When WAl5 (space group #182) is calculated with HSE06+SOC, the relaxation-time-normalized electrical conductivity of the undoped crystal parallel to the a axis at 300 K is 390 ×10¹⁸ per Ω m s, the relaxation-time-normalized electrical conductivity of the undoped crystal parallel to the a axis at 600 K is 390 ×10¹⁸ per Ω m s, the relaxation-time-normalized electrical conductivity of the undoped crystal parallel to the a axis at 900 K is 390 ×10¹⁸ per Ω m s, the intrinsic c-axis conductivity per unit relaxation time (σc/τ) at T = 300 K is 320 ×10¹⁸ per Ω m s, the intrinsic c-axis conductivity per unit relaxation time (σc/τ) at T = 600 K is 320 ×10¹⁸ per Ω m s and the intrinsic c-axis conductivity per unit relaxation time (σc/τ) at T = 900 K is 320 ×10¹⁸ per Ω m s.

We ran DFT-r2SCAN on Sr2Ir3PtSi4 (space group #115) and found that its electronic density of states at the Fermi level N(EF) is 0.53 per eV per atom.

When La4IrS3 (space group #139) is calculated with r2SCAN+rVV10, the calculated electronic band gap is 0.0 eV.

When Sc4CBiSb (space group Cmcm) is calculated with DFT-r2SCAN, the Sc 3d orbital occupancy per atom is 1.9, the scandium 3d band centre (filled states only, Fermi level at zero) is -2.54 eV, the C 2p orbital occupancy per atom is 3.5, the carbon 2p band centre (filled states only, Fermi level at zero) is -3.20 eV, the Bi 6s orbital occupancy per atom is 1.7 and the bismuth 6s band centre (filled states only, Fermi level at zero) is -11.82 eV.

When As on Mg's site in MgZn2(AsO4)2 (space group P21/c) (in the growth that favours it most) is calculated with r2SCAN with HSE06 band edges (remark: further charges may be stable), the ΔHf (EF = E_VBM + Eg/2) is 1.37 eV.

We ran r2SCAN+rVV10 on Ba2RhBi6 (space group P-3m1) and found that its N_5d(EF) of Ba in states/(eV·Ba atom) is 0.30, its N_4d(EF) of Rh in states/(eV·Rh atom) is 0.40, its N_6s(EF) of Bi in states/(eV·Bi atom) is 0.043 and its N_6p(EF) of Bi in states/(eV·Bi atom) is 0.43.

When a neutral O-site vacancy in neodymium oxyhydride (space group #129) (at the O-rich extreme) is calculated with DFT-r2SCAN, the defect formation energy without geometry optimisation is 6.89 eV and the ΔM_tot (excluding 4f moments) is 0.0 Bohr magnetons.

When K5CdF8 (space group #82) is calculated with DFT-r2SCAN, the average QTAIM charge of K is 0.88 e, the average QTAIM charge of Cd is 1.50 e and the average QTAIM charge of F is -0.74 e.